1. BiUO4 (space group R-3m): r²SCAN+rVV10 volume of the conventional unit cell (hexagonal axes) 242.8 Å³, number of atoms in the cell 18
2. Rh3Sn4 intermetallic (space group No. 12): DFT (PBEsol) unit cell volume (14 atoms) 274.2 Å³
3. Pb5CdSe3Te3 (space group No. 156): GFN1-xTB (tight binding) cell volume V (Z = 1) 334.1 Å³
4. LiAg2PCl6 (space group No. 146): rev-vdW-DF2 unit-cell volume (hexagonal axes) 965.5 Å³, number of atoms in the cell 30
5. hexagonal MnAs: r²SCAN+rVV10 cell volume V (Z = 2) 68.32 Å³
6. chalcopyrite AgInS2: MACE-MPA-0+D3(BJ) (machine-learned potential) cell volume V 389.7 Å³, number of atoms in the cell 16, volume per atom 24.36 Å³
7. ordered Ta0.75Nb0.25Ni4Al (space group No. 215): HSE06 hybrid DFT unit cell volume 290.5 Å³, number of atoms in the cell 24, volume per atom 12.10 Å³
8. AuH (space group P63mc): r2SCAN meta-GGA (remark: doubtful) unit cell volume (Z = 2) 51.27 Å³
9. MgNiPdIn intermetallic (space group No. 216): r2SCAN meta-GGA cell volume V 248.8 Å³, number of atoms in the cell 16, volume per atom 15.55 Å³
10. antiperovskite Yb3PbO: r²SCAN+rVV10 unit cell volume 107.8 Å³, number of formula units Z 1
11. YRu2OsB2 (space group Cmmm): r2SCAN meta-GGA cell volume 157.9 Å³, number of formula units Z 2, volume per atom 13.16 Å³
12. Au2CdSiSeTe3 (space group No. 8): DFT-LDA cell volume 445.3 Å³, number of formula units Z 2
13. PdHf8As4Te8 (space group No. 166): r2SCAN meta-GGA volume of the conventional unit cell (hexagonal axes, 63 atoms) 1572 Å³
14. 2H-WSSe (space group P63mc): PET-OMAD-S+D3(BJ) (machine-learned potential) volume of the unit cell 105.7 Å³, number of atoms in the cell 6
15. CdZnNBr (space group No. 160): DFT (PBE) volume of the conventional unit cell (hexagonal axes) 212.9 Å³, number of formula units Z 3
16. hafnium tantalum germanide HfTa2Ge2 (space group No. 127): r2SCAN meta-GGA volume of the conventional unit cell (Z = 2) 170.8 Å³, volume per atom 17.08 Å³